Simulation summary

NbW (space group Fd$\bar{3}$m) by r2SCAN meta-GGA => min. optical phonon freq. at Γ (imag. as negative) 171.4 cm⁻¹, α$_{V}$/3 (300 K) 5.479 ×10⁻⁶ K⁻¹, heat-capacity-weighted average of the mode Grüneisen parameters at 300 K 1.706, C$_{p}$ at 300 K 48.24 J/(mol K), entropy at 298.15 K 63.68 J/(mol K)
Sc$_{2}$ZnGe$_{2}$ (space group P4/mbm) by r2SCAN meta-GGA => E$_{hull}$ 19 meV atom⁻¹, cohesive energy 4.17 eV atom⁻¹, DOS(E$_{F}$) 0.33 per eV per atom, bare electronic specific heat coefficient γ 3.95 mJ/(mol K²), theoretical density 5.51 g cm⁻³
CeMgZr$_{3}$N$_{6}$ (space group P2$_{1}$/m) by r2SCAN, quasi-harmonic to first order, at constant pressure, with the electrons' part, if any => C$_{p}$(300 K) from r2SCAN 220 J/(mol K)
Y3InAl (space group Cmcm) by r2SCAN meta-GGA => E$_{hull}$ 99 meV atom⁻¹, cohesive energy 4.07 eV atom⁻¹, DOS(E$_{F}$) 0.57 per eV per atom, bare electronic specific heat coefficient γ 6.70 mJ/(mol K²), theoretical density 5.07 g cm⁻³
La$_{2}$Ag$_{3}$Ga$_{5}$ (space group Ibam) by r2SCAN meta-GGA => E$_{hull}$ 27 meV atom⁻¹, cohesive energy 3.57 eV atom⁻¹, DOS(E$_{F}$) 0.43 per eV per atom, bare electronic specific heat coefficient γ 10.1 mJ/(mol K²), theoretical density 7.58 g cm⁻³
Zr2V3Ru (space group P63/mmc) by r2SCAN meta-GGA => E$_{hull}$ 11 meV atom⁻¹, cohesive energy 5.55 eV atom⁻¹, DOS(E$_{F}$) 0.74 per eV per atom, bare electronic specific heat coefficient γ 10.44 mJ/(mol K²), theoretical density 7.32 g cm⁻³
Yb$_{8}$Si$_{11}$ (space group Imm2) by r2SCAN meta-GGA => E$_{hull}$ 5 meV atom⁻¹, cohesive energy 4.20 eV atom⁻¹, DOS(E$_{F}$) 0.78 per eV per atom, bare electronic specific heat coefficient γ 34.8 mJ/(mol K²), theoretical density 7.25 g cm⁻³, ΔE$_{f}$ with SOC -0.668 eV atom⁻¹
Sc3IrGa5 (space group Amm2) by r2SCAN meta-GGA => E$_{hull}$ 71 meV atom⁻¹, cohesive energy 4.45 eV atom⁻¹, DOS(E$_{F}$) 0.33 per eV per atom, bare electronic specific heat coefficient γ 6.93 mJ/(mol K²), theoretical density 7.16 g cm⁻³, ΔE$_{f}$ with SOC -0.738 eV atom⁻¹